Calculated properties

Q: What does r2SCAN+rVV10 give for C12H11IN2S [No. 9]?
A: The effective mass of holes in the [101] direction is 1.1 mₑ.

Task: estimate the r2SCAN+D4 result for dicesium uranyl tetrachloride [No. 12] (+2.25% biaxial strain in the (001) plane, other dimensions held).
Answer: lowest Γ-point phonon frequency excluding acoustic modes (imaginary reported as negative) 36.46 cm-1, average high-frequency dielectric constant 2.714 and static refractive index n(0) averaged over directions 1.647
Experiment gives unstrained Cs2UO2Cl4 (C2/m) a refractive index of 1.687 (at 589 nm, greatest principal value).

Q: What does DFT-r2SCAN give for MgO2Zn [No. 156] (remark: signs depend on the cell's orientation)?
A: The piezoelectric charge constant (d15) is 9.4 pC/N, the piezoelectric charge constant (d22) is -0.2 pC/N, the piezoelectric charge constant (d31) is 7.1 pC/N and the piezoelectric charge constant (d33) is -16.4 pC/N.

Task: estimate the G₀W₀@r2SCAN (with r2SCAN's spin-orbit coupling added) result for Ag2HgS3SiTe [No. 8].
Answer: calculated E_g^dir (G0W0+SOC) 1.38 eV and calculated minimum direct gap minus fundamental gap from G0W0 with spin-orbit coupling 0.21 eV

Q: What does DFT-r2SCAN give for Ca2Pt3Ge2 [C2/m]?
A: The mean Bader basin volume V_Bader of Ca is 13.2 Å3, the mean Bader basin volume V_Bader of Pt is 23.9 Å3 and the mean Bader basin volume V_Bader of Ge is 18.0 Å3.

Q: What does DFT-HSE06 give for C15H10F3N5O2 [P-1]?
A: The calculated minimum vertical gap between the valence and conduction bands is 2.49 eV and the bandgap calculated with spin–orbit coupling (SOC) is 2.49 eV.

Task: estimate the DFT-r2SCAN result for GePRu2 [No. 14].
Answer: mean interband ε″ (800–2500 nm) 23

Task: estimate the r2SCAN-L result for Cr3Pt4 [No. 139].
Answer: density of states within about 0.2 eV of the Fermi energy 1.164 states/eV per atom

Task: estimate the DFT-HSE06 result for F5K2Mo [No. 123] (remark: not the ground state; doubtful: two programs disagree under PBEsol).
Answer: mean distance to the closest neighbouring atom 2.271 angstrom, unit cell dimension c 4.078 angstrom and ⟨d⟩ from the K site to its 10 NNs 3.020 angstrom

Task: estimate the SevenNet-l3i5 (machine-learned potential) result for D03 Fe3Ga (+4.5% shear strain between [001] and [110]).
Answer: strain-induced change in total energy 6.686 meV/atom and shearing stress (τ) 4.103 GPa

Q: What does DFT-r2SCAN give for MgHfPt2 [P4/mmm]?
A: The intraband plasma frequency is 6.67 eV, the root-mean-square Fermi velocity is 8.10 ×10⁵ m/s, the λ × ρ_0 is 9.18 ×10⁻¹⁶ Ω m², the minimum plasma energy ħω_p is 6.45 eV, the ω_p,max is 7.09 eV and the ρλ product along the best axis is 7.74 ×10⁻¹⁶ Ω m².

Task: estimate the DFT-r2SCAN result for ZrFe4Ir [F-43m].
Answer: D(E_F) with spin-orbit interaction 0.74 per eV per atom and binding energy per atom relative to free atoms (SOC included) 5.30 eV per atom

Task: estimate the r2SCAN+rVV10 result for the (0001) ISSm surface [No. 166] (terminated by I over Sm) (remark: 4f levels left out).
Answer: E_cleav 12.5 meV Å⁻² and average surface stress (f_xx + f_yy)/2 (positive in tension) 0.0 N/m

Q: What does r2SCAN+rVV10 give for Br2ClNY2 [No. 12] (at 600 K)?
A: The third-order force as a percentage of the second-order force for classical thermal displacements is 23, the percent 4-phonon contribution to τ⁻¹ of heat-carrying phonons is 10 and the percentage contribution of tunneling to thermal conductivity is 10.

Q: What does r2SCAN+rVV10 give for GeTeSe glass (atomic ratio Ge:Te:Se = 20:74:6) (remark: a learned potential made the glass; this method failed its lab check; its conductivities tend to be low)?
A: The κ_AF(300 K) is 0.123 W/(m K) and the thermal diffusivity at 300 K is 0.109 mm²/s.

Q: What does r2SCAN+rVV10 give for GeSeS glass (atomic ratio Ge:Se:S = 33:30:37) (remark: a learned potential made the glass)?
A: The material density is 3.381 g/cc, the Young modulus is 16.582 GPa, the average number of nearest neighbors per atom is 2.657, the mean bond distance is 2.299 angstrom and the formation energy relative to the pure elements is -0.249 eV per atom.